DFT results

We ran DFT-PBEsol on tetragonal Ir12Co2Ru in I4/m, no. 87 and found that its unit cell volume is 407.2 Å³, its number of atoms in the cell is 30 and its volume per atom is 13.57 Å³.